r2SCAN+rVV10 run on monoclinic In₂ZnSe₂S₂ in C2 finished: VB1–VB2 splitting = 0.10 eV
r2SCAN+rVV10 run on BaCaPCl in R3m finished: VB1–VB2 splitting = 0.00 eV